Computed values

SrLaMgRuO6 in Pc, monoclinic, neutral O vacancy, O-rich by r2SCAN → formation energy 4.2 eV
V2AgO6 in P-1, triclinic, neutral vanadium on the Ag site, 36-atom cell, from the pure elements by r2SCAN (remark: doubtful: it includes the strain energy of another functional's geometry) → formation energy -6.9 eV